crystal	symmetry	method	result
Li4Mn3O8	R-3m	r²SCAN+U	unit cell volume (hexagonal axes, Z = 3) 415.4 Å³; volume per atom 9.230 Å³
MoTaCN	P31m	DFT-r2SCAN	unit cell volume 135.1 Å³; number of formula units Z 3; volume per atom 11.26 Å³
ZnCuSi	F-43m	SCAN+rVV10	unit cell volume (12 atoms) 175.1 Å³
Cd<sub>2</sub>MgHgS<sub>2</sub>Te<sub>2</sub>	Cm	PET-OMat-S+D3(BJ) (machine-learned potential)	unit cell volume 1400 Å³; number of formula units Z 6
Ga<sub>4</sub>As<sub>3</sub>P	P-43m	DFT-PBE	unit cell volume (8 atoms) 183.8 Å³
BiSb3P4S4	P1	PET-MAD-S 1.6+D3(BJ) (machine-learned potential)	unit cell volume 321.1 Å³; number of formula units Z 1
TaCoS<sub>5</sub>	Cmcm	r²SCAN+rVV10	unit cell volume (28 atoms) 503.6 Å³
Be<sub>3</sub>ZnCd<sub>2</sub>S<sub>4</sub>Se<sub>2</sub>	P1	DFT-r2SCAN	unit cell volume 230.6 Å³; number of atoms in the cell 12
InAlPAs	Pm	PET-OMAD-S+D3(BJ) (machine-learned potential)	unit cell volume 187.2 Å³; number of atoms in the cell 8; volume per atom 23.41 Å³
NaMgAlO<sub>3</sub>	C2/m	DFT-r2SCAN	unit cell volume (Z = 4) 223.2 Å³
Al2Ga3N4P	Imm2	AM05	unit cell volume 250.0 Å³; number of atoms in the cell 20
half-Heusler LiAlSi	-	DFT-PBE	unit cell volume 209.0 Å³; number of atoms in the cell 12
CePt5Sb	P-1	DFT-r2SCAN	unit cell volume (14 atoms) 260.0 Å³
BaSbO<sub>3</sub>	R3	DFT-r2SCAN	unit cell volume (hexagonal axes, 30 atoms) 515.5 Å³
TiCo2Al3	P-3m1	MACE-MPA-0 (machine-learned potential)	unit cell volume (Z = 1) 82.08 Å³; volume per atom 13.68 Å³
La<sub>2</sub>AlLuO<sub>6</sub>	Pm	DFT-PBE	unit cell volume 152.0 Å³; number of formula units Z 1; volume per atom 15.20 Å³